r²SCAN gives As1 Pb4 Se3 in R$\bar{3}$m a logarithmic mean energy of the phonons that couple in r2SCAN of 7.8 meV, a London penetration depth without defects in r2SCAN of 95 nm, a coherence length without defects in r2SCAN of 59 nm, a spread of the superconducting gap over the Fermi surface in r2SCAN of 43 % and a product of λ and the phonons' mean square energy in r2SCAN of 87 meV². r²SCAN predicts that NaCl-type tin arsenide has a logarithmic mean energy of the phonons that couple in r2SCAN of 13.6 meV, a London penetration depth without defects in r2SCAN of 28 nm, a coherence length without defects in r2SCAN of 832 nm, a spread of the superconducting gap over the Fermi surface in r2SCAN of 27 % and a product of λ and the phonons' mean square energy in r2SCAN of 115 meV². r²SCAN predicts that rock-salt lanthanum monoxide has a logarithmic mean energy of the phonons that couple in r2SCAN of 15.1 meV, a London penetration depth without defects in r2SCAN of 43 nm, a coherence length without defects in r2SCAN of 35 nm, a spread of the superconducting gap over the Fermi surface in r2SCAN of 22 % and a product of λ and the phonons' mean square energy in r2SCAN of 444 meV². r²SCAN predicts that Nb6 Sb1 Sn1 in Pm$\bar{3}$ has a logarithmic mean energy of the phonons that couple in r2SCAN of 17.5 meV, a London penetration depth without defects in r2SCAN of 97 nm, a coherence length without defects in r2SCAN of 5 nm, a spread of the superconducting gap over the Fermi surface in r2SCAN of 23 % and a product of λ and the phonons' mean square energy in r2SCAN of 539 meV².